DFT results

We ran PBEsol+DMFT on the vanadium copper telluride V4CuTe8 in F-43m and found that its γ_el is 128.05 mJ/(mol K²).